First-principles data

Task: estimate the the study of a defect (r2SCAN, along one configuration coordinate) result for a Na substitutional on La in monoclinic La$_{2}$O$_{2}$(O$_{2}$) [C2/m].
Answer: width of the defect's emission band at half its height, at 300 K 0.79 eV and defect's Huang-Rhys factor 13.3

Q: What does the study of a defect (r2SCAN, along one configuration coordinate) give for a Hf substitutional on Nb in orthorhombic YNbO$_{2}$(SeO$_{3}$)$_{2}$ [Cmce]?
A: The width of the defect's emission band at half its height, at 300 K is 0.71 eV and the defect's Huang-Rhys factor is 21.1.

Q: What does the study of a defect (r2SCAN, along one configuration coordinate) give for Ag on In's site in Cu2ZnIn2S5 [Cm]?
A: The width of the defect's emission band at half its height, at 300 K is 0.17 eV.

Task: estimate the the study of a defect (r2SCAN, along one configuration coordinate) result for Fe on Ge's site in GaGeO3 [P-31m].
Answer: width of the defect's emission band at half its height, at 300 K 0.62 eV and defect's Huang-Rhys factor 10.1